{"compound": "Ir2Sc2O7", "space_group": "Fd-3m", "method": "r2SCAN meta-GGA", "E_hull [meV atom⁻¹]": 87, "cohesive energy of the solid [eV per atom]": 6.02, "Fermi-level density of states [per eV per atom]": 0.23, "γ_bare [mJ/(mol K²)]": 6.1, "density ρ [g/cm^3]": 8.14, "formation energy E_f calculated with spin–orbit coupling (SOC) [eV per atom]": -2.202}
{"compound": "Al8YLa3", "space_group": "P3m1", "method": "r2SCAN meta-GGA", "E_hull [meV atom⁻¹]": 31, "cohesive energy of the solid [eV per atom]": 4.24, "Fermi-level density of states [per eV per atom]": 0.65, "γ_bare [mJ/(mol K²)]": 18.2, "density ρ [g/cm^3]": 4.55}
{"compound": "FeY2O5", "space_group": "Pnma", "method": "r²SCAN+U", "E_hull [meV atom⁻¹]": 57, "Fermi-level density of states [per eV per atom]": 0.06, "γ_bare [mJ/(mol K²)]": 1.20, "density ρ [g/cm^3]": 4.93}
{"compound": "In2Pd9Fe", "space_group": "P4/mmm", "method": "r2SCAN meta-GGA", "E_hull [meV atom⁻¹]": 22, "cohesive energy of the solid [eV per atom]": 4.23, "Fermi-level density of states [per eV per atom]": 0.62, "γ_bare [mJ/(mol K²)]": 17.5, "density ρ [g/cm^3]": 11.13}
{"compound": "Sn2PtPd2", "space_group": "Cmc21", "method": "r2SCAN meta-GGA", "E_hull [meV atom⁻¹]": 79, "cohesive energy of the solid [eV per atom]": 4.56, "Fermi-level density of states [per eV per atom]": 0.34, "γ_bare [mJ/(mol K²)]": 4.00, "density ρ [g/cm^3]": 11.96, "formation energy E_f calculated with spin–orbit coupling (SOC) [eV per atom]": -0.459}
{"compound": "Y8GeP3Te3", "space_group": "R-3m", "method": "r²SCAN+rVV10", "E_hull [meV atom⁻¹]": 69, "cohesive energy of the solid [eV per atom]": 5.37, "Fermi-level density of states [per eV per atom]": 0.42, "γ_bare [mJ/(mol K²)]": 14.8, "density ρ [g/cm^3]": 5.16, "formation energy E_f calculated with spin–orbit coupling (SOC) [eV per atom]": -1.566}
{"compound": "In2Pd9Mg", "space_group": "P4/mmm", "method": "r2SCAN meta-GGA", "E_hull [meV atom⁻¹]": 27, "cohesive energy of the solid [eV per atom]": 4.08, "Fermi-level density of states [per eV per atom]": 0.87, "γ_bare [mJ/(mol K²)]": 24.7, "density ρ [g/cm^3]": 10.66}
{"compound": "IrRhSr2Si2", "space_group": "P-4m2", "method": "r²SCAN+rVV10", "E_hull [meV atom⁻¹]": 0.0, "cohesive energy of the solid [eV per atom]": 5.31, "Fermi-level density of states [per eV per atom]": 0.43, "γ_bare [mJ/(mol K²)]": 6.12, "density ρ [g/cm^3]": 6.02, "formation energy E_f calculated with spin–orbit coupling (SOC) [eV per atom]": -0.814}
{"compound": "GaRh3La4", "space_group": "Pmm2", "method": "r2SCAN meta-GGA", "E_hull [meV atom⁻¹]": 47, "cohesive energy of the solid [eV per atom]": 5.10, "Fermi-level density of states [per eV per atom]": 0.58, "γ_bare [mJ/(mol K²)]": 10.96, "density ρ [g/cm^3]": 7.84}
{"compound": "SnY6S4", "space_group": "Cmcm", "method": "r2SCAN meta-GGA", "E_hull [meV atom⁻¹]": 11, "cohesive energy of the solid [eV per atom]": 5.47, "Fermi-level density of states [per eV per atom]": 0.41, "γ_bare [mJ/(mol K²)]": 10.6, "density ρ [g/cm^3]": 5.00, "formation energy E_f calculated with spin–orbit coupling (SOC) [eV per atom]": -1.853}
{"compound": "ZnPt3Ni12", "space_group": "P4/mmm", "method": "r2SCAN meta-GGA", "E_hull [meV atom⁻¹]": 30, "cohesive energy of the solid [eV per atom]": 4.74, "Fermi-level density of states [per eV per atom]": 1.02, "γ_bare [mJ/(mol K²)]": 38.6, "density ρ [g/cm^3]": 12.06, "formation energy E_f calculated with spin–orbit coupling (SOC) [eV per atom]": -0.093}
{"compound": "Co2PdS4", "space_group": "Fd-3m", "method": "r2SCAN meta-GGA", "E_hull [meV atom⁻¹]": 31, "cohesive energy of the solid [eV per atom]": 4.10, "Fermi-level density of states [per eV per atom]": 0.53, "γ_bare [mJ/(mol K²)]": 8.82, "density ρ [g/cm^3]": 5.40}
{"compound": "La4RuPd2", "space_group": "C2/m", "method": "r2SCAN meta-GGA", "E_hull [meV atom⁻¹]": 31, "cohesive energy of the solid [eV per atom]": 4.91, "Fermi-level density of states [per eV per atom]": 0.65, "γ_bare [mJ/(mol K²)]": 10.71, "density ρ [g/cm^3]": 7.31}
{"compound": "Na2CdRh2O6", "space_group": "C2/m", "method": "r2SCAN meta-GGA", "E_hull [meV atom⁻¹]": 71, "cohesive energy of the solid [eV per atom]": 4.02, "Fermi-level density of states [per eV per atom]": 0.37, "γ_bare [mJ/(mol K²)]": 9.7, "density ρ [g/cm^3]": 5.58}
{"compound": "Os3Ru3W2", "space_group": "Pm", "method": "r2SCAN meta-GGA", "E_hull [meV atom⁻¹]": 0.0, "cohesive energy of the solid [eV per atom]": 7.45, "Fermi-level density of states [per eV per atom]": 0.88, "γ_bare [mJ/(mol K²)]": 16.64, "density ρ [g/cm^3]": 18.08, "formation energy E_f calculated with spin–orbit coupling (SOC) [eV per atom]": -0.056}
{"compound": "Pb3Gd8O8", "space_group": "C2/m", "method": "r2SCAN meta-GGA", "E_hull [meV atom⁻¹]": 0.0, "cohesive energy of the solid [eV per atom]": 6.16, "Fermi-level density of states [per eV per atom]": 0.05, "γ_bare [mJ/(mol K²)]": 2.5, "density ρ [g/cm^3]": 8.79, "formation energy E_f calculated with spin–orbit coupling (SOC) [eV per atom]": -2.842}
{"compound": "Ag2PdSc", "space_group": "Pmmn", "method": "r2SCAN meta-GGA", "E_hull [meV atom⁻¹]": 6, "cohesive energy of the solid [eV per atom]": 3.93, "Fermi-level density of states [per eV per atom]": 0.42, "γ_bare [mJ/(mol K²)]": 3.96, "density ρ [g/cm^3]": 8.85}
{"compound": "GaPt3Pd", "space_group": "Cmcm", "method": "r2SCAN meta-GGA", "E_hull [meV atom⁻¹]": 38, "cohesive energy of the solid [eV per atom]": 5.15, "Fermi-level density of states [per eV per atom]": 0.71, "γ_bare [mJ/(mol K²)]": 8.40, "density ρ [g/cm^3]": 16.94, "formation energy E_f calculated with spin–orbit coupling (SOC) [eV per atom]": -0.338}
{"compound": "Au3Cu4Rh", "space_group": "I4/mmm", "method": "r2SCAN meta-GGA", "E_hull [meV atom⁻¹]": 15, "cohesive energy of the solid [eV per atom]": 3.94, "Fermi-level density of states [per eV per atom]": 0.34, "γ_bare [mJ/(mol K²)]": 6.40, "density ρ [g/cm^3]": 14.04, "formation energy E_f calculated with spin–orbit coupling (SOC) [eV per atom]": -0.043}
{"compound": "Ti2IrCu", "space_group": "Fm-3m", "method": "r2SCAN meta-GGA", "E_hull [meV atom⁻¹]": 39, "cohesive energy of the solid [eV per atom]": 5.65, "Fermi-level density of states [per eV per atom]": 0.95, "γ_bare [mJ/(mol K²)]": 8.96, "density ρ [g/cm^3]": 10, "formation energy E_f calculated with spin–orbit coupling (SOC) [eV per atom]": -0.551}
{"compound": "Hg6As2ICl2", "space_group": "P-1", "method": "r²SCAN+rVV10", "E_hull [meV atom⁻¹]": 86, "cohesive energy of the solid [eV per atom]": 1.59, "Fermi-level density of states [per eV per atom]": 0.07, "γ_bare [mJ/(mol K²)]": 1.6, "density ρ [g/cm^3]": 8.20, "formation energy E_f calculated with spin–orbit coupling (SOC) [eV per atom]": -0.250}
{"compound": "SnY6Te3Se2", "space_group": "C2/m", "method": "r²SCAN+rVV10", "E_hull [meV atom⁻¹]": 24, "cohesive energy of the solid [eV per atom]": 5.19, "Fermi-level density of states [per eV per atom]": 0.41, "γ_bare [mJ/(mol K²)]": 11.5, "density ρ [g/cm^3]": 6.02, "formation energy E_f calculated with spin–orbit coupling (SOC) [eV per atom]": -1.645}
{"compound": "Dy9Sb5O5", "space_group": "P4/n", "method": "r2SCAN meta-GGA", "remark": "4f levels left out", "E_hull [meV atom⁻¹]": 0.0, "Fermi-level density of states [per eV per atom]": 0.23, "γ_bare [mJ/(mol K²)]": 10.3, "density ρ [g/cm^3]": 8.38, "formation energy E_f calculated with spin–orbit coupling (SOC) [eV per atom]": -2.462}
{"compound": "NbTa4Zr", "space_group": "P-3m1", "method": "r2SCAN meta-GGA", "E_hull [meV atom⁻¹]": 98, "cohesive energy of the solid [eV per atom]": 7.23, "Fermi-level density of states [per eV per atom]": 1.41, "γ_bare [mJ/(mol K²)]": 19.86, "density ρ [g/cm^3]": 13.45, "formation energy E_f calculated with spin–orbit coupling (SOC) [eV per atom]": 0.088}
{"compound": "PdAg4Au7", "space_group": "P-1", "method": "r2SCAN meta-GGA", "E_hull [meV atom⁻¹]": 0.0, "cohesive energy of the solid [eV per atom]": 3.38, "Fermi-level density of states [per eV per atom]": 0.25, "γ_bare [mJ/(mol K²)]": 7.2, "density ρ [g/cm^3]": 15.45, "formation energy E_f calculated with spin–orbit coupling (SOC) [eV per atom]": -0.087}
{"compound": "Nb6NiSn2", "space_group": "P-62m", "method": "r2SCAN meta-GGA", "E_hull [meV atom⁻¹]": 108, "cohesive energy of the solid [eV per atom]": 5.66, "Fermi-level density of states [per eV per atom]": 0.59, "γ_bare [mJ/(mol K²)]": 12.60, "density ρ [g/cm^3]": 8.59, "formation energy E_f calculated with spin–orbit coupling (SOC) [eV per atom]": -0.130}
{"compound": "AlCuAu2", "space_group": "I-4m2", "method": "r2SCAN meta-GGA", "E_hull [meV atom⁻¹]": 18, "cohesive energy of the solid [eV per atom]": 3.83, "Fermi-level density of states [per eV per atom]": 0.23, "γ_bare [mJ/(mol K²)]": 2.20, "density ρ [g/cm^3]": 13.28, "formation energy E_f calculated with spin–orbit coupling (SOC) [eV per atom]": -0.267}
{"compound": "SnPd5Ca2Ge2", "space_group": "P4/mbm", "method": "r2SCAN meta-GGA", "E_hull [meV atom⁻¹]": 80, "cohesive energy of the solid [eV per atom]": 4.23, "Fermi-level density of states [per eV per atom]": 0.42, "γ_bare [mJ/(mol K²)]": 9.8, "density ρ [g/cm^3]": 7.89, "formation energy E_f calculated with spin–orbit coupling (SOC) [eV per atom]": -0.658}
{"compound": "K3Be2Cl8", "space_group": "R-3m", "method": "r²SCAN+rVV10", "E_hull [meV atom⁻¹]": 78, "cohesive energy of the solid [eV per atom]": 3.46, "Fermi-level density of states [per eV per atom]": 0.97, "γ_bare [mJ/(mol K²)]": 29.6, "density ρ [g/cm^3]": 2.18}
{"compound": "Nb4CN", "space_group": "C2/m", "method": "r2SCAN meta-GGA", "E_hull [meV atom⁻¹]": 53, "cohesive energy of the solid [eV per atom]": 7.12, "Fermi-level density of states [per eV per atom]": 0.44, "γ_bare [mJ/(mol K²)]": 6.18, "density ρ [g/cm^3]": 7.92}
{"compound": "AgCuYCa", "space_group": "F-43m", "method": "r2SCAN meta-GGA", "E_hull [meV atom⁻¹]": 100, "cohesive energy of the solid [eV per atom]": 3.42, "Fermi-level density of states [per eV per atom]": 0.76, "γ_bare [mJ/(mol K²)]": 7.16, "density ρ [g/cm^3]": 5.51}
{"compound": "V4CrFe", "space_group": "C2/m", "method": "r2SCAN meta-GGA", "E_hull [meV atom⁻¹]": 0.0, "cohesive energy of the solid [eV per atom]": 4.53, "Fermi-level density of states [per eV per atom]": 0.55, "γ_bare [mJ/(mol K²)]": 7.80, "density ρ [g/cm^3]": 6.90}